Simulation summary

Compound	Symmetry	Theory	Result
Y$_{2}$RhIr	P4/mmm	r²SCAN	density of states at the Fermi energy including spin-orbit interaction 0.31 per eV per atom; spin-orbit-corrected cohesive energy E$_{coh}$ 5.81 eV atom⁻¹
SrNiAu$_{11}$	C2/m	r²SCAN	density of states at the Fermi energy including spin-orbit interaction 0.32 per eV per atom
VMo$_{2}$Te$_{6}$	C2/m	r2SCAN+rVV10	density of states at the Fermi energy including spin-orbit interaction 0.37 per eV per atom
Ag$_{2}$AuGa$_{2}$	C2/c	r²SCAN	density of states at the Fermi energy including spin-orbit interaction 0.27 per eV per atom
MgIrCuZn	F$\bar{4}$3m	r²SCAN	density of states at the Fermi energy including spin-orbit interaction 0.34 per eV per atom; spin-orbit-corrected cohesive energy E$_{coh}$ 3.57 eV atom⁻¹
AgSn$_{2}$Bi	Cmcm	r2SCAN+rVV10	density of states at the Fermi energy including spin-orbit interaction 0.39 per eV per atom
Rh$_{3}$Te$_{2}$	P2$_{1}$/m	r²SCAN	density of states at the Fermi energy including spin-orbit interaction 0.40 per eV per atom
Zr$_{5}$SnSb$_{2}$	I4/mcm	r²SCAN	density of states at the Fermi energy including spin-orbit interaction 0.78 per eV per atom
La$_{4}$Ir$_{2}$Sn$_{3}$Ge$_{2}$	C2/m	r²SCAN	density of states at the Fermi energy including spin-orbit interaction 0.62 per eV per atom
SrNi$_{5}$Sn$_{3}$	Cmcm	r²SCAN	density of states at the Fermi energy including spin-orbit interaction 0.56 per eV per atom
Y$_{3}$Ir$_{2}$	I4/mcm	r²SCAN	density of states at the Fermi energy including spin-orbit interaction 0.57 per eV per atom; spin-orbit-corrected cohesive energy E$_{coh}$ 5.80 eV atom⁻¹
GaSnSe3	Cmc21	r2SCAN+rVV10	density of states at the Fermi energy including spin-orbit interaction 0.25 per eV per atom